Calculated properties

We ran DFT (r2SCAN) on Ir8Ni3 (C2/m) and found that its minimum first-shell distance around Ir is 2.633 Å and its longest Ir–X distance (X = first-shell neighbor) is 2.725 Å.